Calculations on the La2Pd2O5(100) [P4_2/m]/AlInN2(110) [Pmc2_1] [wurtzite (10-10)] interface with r2SCAN+rVV10 yield an ideal work of separation of 2.21 J/m², a shortest film–substrate distance of 1.76 Å and an interfacial dipole energy of -1.06 eV.
Calculations on KHoCr2O8 (P-3m1) with HSE (remark: 4f levels left out) yield a calculated band-gap energy of 3.99 eV.
Calculations on La3Sb2Te (Immm) with r2SCAN+rVV10 yield a L* (CIELAB colour) of 65, a CIE 1976 a* coordinate of -1, a CIE b* of -1 and a C* (CIELAB color) of 1.
Calculations on LaThCo4 (R3m) with r²SCAN yield a largest local moment of 1.56 μB, a magnetization of 0.00 T and an unsigned degree of spin polarisation at EF of 0.00 %.
Calculations on the (001) surface of Sr2Ga2O5 (Pbca) with r²SCAN yield a surface energy per unit area of 1.15 J/m².
With r²SCAN, we obtain for Mo2Pd5Ir (Amm2) an average volume per atom of 14.8 Å³/atom.
With GGA-PBEsol, we obtain for the (100) surface of CeRh2Ge2 (I4/mmm) (6.2 Å film) an average distance from each atom to its closest neighbor of 2.541 Å, a geometric slab thickness excluding atomic radii of 4.344 Å and a smallest interatomic separation of 2.366 Å.
With r2SCAN+rVV10, we obtain for MnPa2S6 (Pnnm) an electron density-of-states effective mass of 9.8 mₑ, a Nc at 300 K of 7.7e+20 cm^-3, an energy separation to the next conduction band of the same spin of 0.00 eV, an effective mass of a hole (m*h) of 6.7 mₑ, a mdh* of 8.9 mₑ and an effective density of states in the valence band at 300 K of 6.6e+20 cm^-3.